crystal  symmetry  measured  method  remark  result
KFe(CO)3(CN)3  No. 148  -  r2SCAN+rVV10  -  highest lattice vibrational frequency 2231 cm-1; first moment of the normalized phonon density of states 565 cm-1; Debye temperature θD from the average phonon frequency 1084 K; largest gap in the vibrational density of states (VDOS) 1390 cm-1; zero-point energy 105.0 meV atom⁻¹; specific heat at constant volume at 298 K 0.941 J/(g K)
Na3AlF6  P21/c  -  r2SCAN meta-GGA  -  highest lattice vibrational frequency 683 cm-1; highest zone-centre LO frequency 683 cm-1; first moment of the normalized phonon density of states 289 cm-1; Debye temperature θD from the average phonon frequency 554 K; largest gap in the vibrational density of states (VDOS) 96 cm-1; zero-point energy 53.7 meV atom⁻¹
ZnNi4O5  No. 71  -  r2SCAN+U  -  highest lattice vibrational frequency 570 cm-1; highest zone-centre LO frequency 565 cm-1; first moment of the normalized phonon density of states 314 cm-1; Debye temperature θD from the average phonon frequency 602 K; largest gap in the vibrational density of states (VDOS) 0 cm-1; zero-point energy 58.4 meV atom⁻¹
C10H6CaN4O4  No. 141  -  r2SCAN+rVV10  -  highest lattice vibrational frequency 3194 cm-1; first moment of the normalized phonon density of states 956 cm-1; Debye temperature θD from the average phonon frequency 1834 K; largest gap in the vibrational density of states (VDOS) 1497 cm-1; zero-point energy 177.8 meV atom⁻¹; specific heat at constant volume at 298 K 0.935 J/(g K)
LaPtSbO6  P312  -  r2SCAN meta-GGA  -  highest lattice vibrational frequency 687 cm-1; highest zone-centre LO frequency 685 cm-1; first moment of the normalized phonon density of states 367 cm-1; Debye temperature θD from the average phonon frequency 704 K; largest gap in the vibrational density of states (VDOS) 137 cm-1; zero-point energy 68.3 meV atom⁻¹
Gd2SnI2  P-3m1  -  r2SCAN+rVV10  may be too low, without LO-TO splitting  highest lattice vibrational frequency 172 cm-1
PTeSe3  P21/c  -  r2SCAN+rVV10  -  highest lattice vibrational frequency 495 cm-1; first moment of the normalized phonon density of states 165 cm-1; Debye temperature θD from the average phonon frequency 317 K; largest gap in the vibrational density of states (VDOS) 123 cm-1; zero-point energy 30.8 meV atom⁻¹; specific heat at constant volume at 298 K 0.291 J/(g K)
ordered Ga0.5Al0.5Cl2  No. 52  -  r2SCAN+rVV10  -  highest lattice vibrational frequency 530 cm-1; highest zone-centre LO frequency 530 cm-1; first moment of the normalized phonon density of states 176 cm-1; Debye temperature θD from the average phonon frequency 339 K; largest gap in the vibrational density of states (VDOS) 142 cm-1; zero-point energy 32.8 meV atom⁻¹
spinel CoFe2O4  Fd-3m  -  r2SCAN+U  -  highest lattice vibrational frequency 659 cm-1; first moment of the normalized phonon density of states 353 cm-1; Debye temperature θD from the average phonon frequency 677 K; largest gap in the vibrational density of states (VDOS) 12 cm-1; zero-point energy 65.6 meV atom⁻¹; specific heat at constant volume at 298 K 0.576 J/(g K)
Ba4Bi2O  No. 107  -  r2SCAN+rVV10  -  highest lattice vibrational frequency 335 cm-1; highest zone-centre LO frequency 244 cm-1; first moment of the normalized phonon density of states 97 cm-1; Debye temperature θD from the average phonon frequency 187 K; largest gap in the vibrational density of states (VDOS) 36 cm-1; zero-point energy 18.1 meV atom⁻¹
TmAl3(BO3)4  R32  -  r2SCAN meta-GGA  -  highest lattice vibrational frequency 1467 cm-1; highest zone-centre LO frequency 1467 cm-1; first moment of the normalized phonon density of states 587 cm-1; Debye temperature θD from the average phonon frequency 1126 K; largest gap in the vibrational density of states (VDOS) 206 cm-1; zero-point energy 109.2 meV atom⁻¹
BiTiRuO6  P312  -  r2SCAN meta-GGA  -  highest lattice vibrational frequency 682 cm-1; first moment of the normalized phonon density of states 342 cm-1; Debye temperature θD from the average phonon frequency 656 K; largest gap in the vibrational density of states (VDOS) 27 cm-1; zero-point energy 63.6 meV atom⁻¹; specific heat at constant volume at 298 K 0.384 J/(g K)
NbBO4  No. 141  -  r2SCAN meta-GGA  -  highest lattice vibrational frequency 1145 cm-1; highest zone-centre LO frequency 1143 cm-1; first moment of the normalized phonon density of states 543 cm-1; Debye temperature θD from the average phonon frequency 1042 K; largest gap in the vibrational density of states (VDOS) 31 cm-1; zero-point energy 101.0 meV atom⁻¹
alpha-GeTe  R3m  Debye temperature = 205 K (trigonal, distorted NaCl, calorimetric, three-dimensional Debye fit, 50 K to room temperature)  r2SCAN+rVV10  -  highest lattice vibrational frequency 186 cm-1; highest zone-centre LO frequency 168 cm-1; first moment of the normalized phonon density of states 105 cm-1; Debye temperature θD from the average phonon frequency 201 K; largest gap in the vibrational density of states (VDOS) 0 cm-1; zero-point energy 19.5 meV atom⁻¹
Rb2Se2O7  No. 15  -  r2SCAN meta-GGA  -  highest lattice vibrational frequency 986 cm-1; highest zone-centre LO frequency 986 cm-1; first moment of the normalized phonon density of states 341 cm-1; Debye temperature θD from the average phonon frequency 654 K; largest gap in the vibrational density of states (VDOS) 210 cm-1; zero-point energy 63.4 meV atom⁻¹
K2PbCu(NO2)6  No. 69  -  r2SCAN meta-GGA  -  highest lattice vibrational frequency 1402 cm-1; first moment of the normalized phonon density of states 439 cm-1; Debye temperature θD from the average phonon frequency 842 K; largest gap in the vibrational density of states (VDOS) 441 cm-1; zero-point energy 81.6 meV atom⁻¹; specific heat at constant volume at 298 K 0.632 J/(g K)